First-principles data

| Compound | Symmetry | System | Functional | Result |
|---|---|---|---|---|
| Hf4Rh5Pt | C2/m | - | r2SCAN meta-GGA | Re(ε) at 633 nm 5.4; imaginary relative permittivity (2nk) at 633 nm 22 |
| Y2CuHfO6 | P2_1/m | - | r2SCAN meta-GGA | maximum on-site magnetic moment 0.56 μB; net magnetization 0.00 T; E(lowest non-FM order) − E(FM) -108 meV per magnetic atom |
| La2Pd7Al12 | P-6 | - | r2SCAN meta-GGA | CIELAB lightness 77; CIE a* -1; CIE b* 2; CIELAB chroma C* 2 |
| SrTi2F11 | P-1 | - | r2SCAN meta-GGA | stiffness coefficient c11 65.1 GPa; stiffness coefficient c12 17.3 GPa; stiffness coefficient c13 15.6 GPa; stiffness coefficient c22 56.5 GPa; stiffness coefficient c23 23.6 GPa; stiffness coefficient c33 66.5 GPa |
| RhSF | P3m1 | O atom occupying a F lattice site (OF) | r²SCAN+rVV10 with HSE06 band edges | zero-phonon line (ZPL) for electron capture at q = 0 1.18 eV; relaxation energy E_rel (electron capture, initial charge 0) 0.23 eV; avg. phonon energy (e⁻ capture at q = 0) 50 meV; lower-bound Huang-Rhys factor for capture of an electron by the defect with charge 0 4.6; configuration-coordinate crossing-point barrier for electron capture by the 0 charge state 0.99 eV; photoluminescence peak energy for radiative recombination of a conduction-band electron with the defect in charge state 0 0.96 eV |
| Sn3Si8C3 | Cm | Bi atom occupying a Sn lattice site (BiSn) (site 2 of 3), 1 in 9 | DFT-LDA | density of electronic states g(E) within roughly 0.4 eV on either side of the Fermi level 0.204 states/eV per atom |
| ZrPd12In3 | P4/mmm | - | r2SCAN meta-GGA | bulk modulus B_0 165 GPa |
| Rh2ZnIn | P4/mmm | - | r2SCAN meta-GGA | nearest-neighbour Rh–In distance 2.69 Å; nearest-neighbour Rh–Zn distance 2.69 Å |
| Ta11W | Cmmm | - | PET-OMat-S (machine-learned potential) | G_VRH 37.95 GPa; VRH Young's modulus 106.8 GPa; VRH Poisson's ratio 0.407; longitudinal acoustic velocity (polycrystalline average) 3.809 km/s; polycrystalline transverse sound velocity 1.509 km/s; θ_D^el 194.1 K |
| Ba2CaMg | P4/mmm | - | r2SCAN meta-GGA | average QTAIM charge of Ba 0.79 e; average QTAIM charge of Ca -0.43 e; average QTAIM charge of Mg -1.15 e |
| Mg6AlSn | Amm2 | - | HSE06 hybrid DFT | calculated energy band gap 0.0 eV |
| Ba3As | C2/m | - | r²SCAN+rVV10 | spin polarization of the current (negative for minority spin) -14 %; v_F (rms) 1.51 10⁵ m/s; ħω_p (minimum over directions) 0.41 eV; ρ_0λ 335.4 10⁻¹⁶ Ω m²; product of bulk resistivity and mean free path along the most favourable axis 233.6 10⁻¹⁶ Ω m²; highest ρλ among the transport axes 466.2 10⁻¹⁶ Ω m² |
| (10-1)-oriented GaAl3N4 surface | Cm | top layer Al2N2, then GaAlN2 and, on the other side, top layer GaAlN2, then Al2N2 | r2SCAN meta-GGA | averaged surface energy E_surf 2.26 J/m^2; height of occupied surface states above the valence-band maximum (VBM) 0.37 eV; unoccupied surface-state depth (E_c − E_ss) 0.81 eV; mean tensile surface stress averaged over in-plane directions -1.7 N/m |
| Sr6RhAu | C2/m | - | r²SCAN+rVV10 | bare Drude plasma energy 2.29 eV; lowest unscreened intraband plasma energy over electric-field directions 2.12 eV; lowest plasmon energy ħω_pl 4.37 eV; spectral width of the transmission window above the plasmon 0.00 eV; plasmonic quality factor −ε_1/ε_2 at 633 nm 0.78; solar-weighted absorptance of an optically thick sample 40 % |
| BaMn2Sb2 | I4/mmm | - | r²SCAN+rVV10 | √⟨u²⟩ per Cartesian component for Ba at 298 K 0.123 Å; √⟨u²⟩ per Cartesian component for Mn at 298 K 0.110 Å; √⟨u²⟩ per Cartesian component for Sb at 298 K 0.104 Å |
| AgScSeS | R3m | - | r²SCAN shifted to the HSE06 gap | calculated absorption onset energy minus bandgap 0.82 eV; direct absorption onset at α = 10 μm⁻¹ 2.96 eV; linear absorption coefficient (direct transitions, 589 nm) 0.00 per μm; ideal solar cell efficiency for a 0.5 μm thick absorber with direct absorption only 5.0 % |
| GdCuIn | P-62m | - | PBEsol+SOC | density of electronic states g(E) within roughly 0.2 eV on either side of the Fermi level 0.560 states/eV per atom; maximum local spin moment 6.783 μB; maximum absolute m_orb over all atomic sites 0.057 μB |
| Ba6Cu2N | P2_1/c | - | r2SCAN meta-GGA | Ba 5p orbital occupancy per atom 6.0; barycentre of the filled part of the Ba 5p band referenced to the Fermi energy -14.26 eV; Cu 3d orbital occupancy per atom 9.9; barycentre of the filled part of the Cu 3d band referenced to the Fermi energy -2.65 eV; N 2p orbital occupancy per atom 4.8; barycentre of the filled part of the N 2p band referenced to the Fermi energy -2.07 eV |
| NaCu4P3 | R-3m | - | DFT (PBEsol) | lowest q = 0 optical phonon frequency ν_opt (minus sign if imaginary) 68.37 cm^-1 |
| Mg4Zr3 | I4/mmm | - | r2SCAN meta-GGA | reflectance trough wavelength 480 nm; reflectivity at the dip wavelength 54 % |
| NiRu2IrAl4 | R-3m | - | r2SCAN meta-GGA | mean atoms-in-molecules (AIM) basin volume for Ni 15.7 Å³; mean atoms-in-molecules (AIM) basin volume for Ru 22.0 Å³; mean atoms-in-molecules (AIM) basin volume for Ir 24.4 Å³; mean atoms-in-molecules (AIM) basin volume for Al 4.8 Å³ |
| Tm6FeSb2 | P-62m | - | r²SCAN+rVV10 | 450 nm reflectance 39 %; 550 nm reflectance 42 %; 633 nm reflectance 42 %; 650 nm reflectance 43 % |
| Fe2Pt3Ag | P4/mmm | - | r2SCAN meta-GGA | average interband dielectric loss factor ε″ over the 800–2500 nm band 26 |
| Ba5B4TeO14 | P4/mnc | - | r2SCAN meta-GGA | average volume per atom 14 Å^3/atom |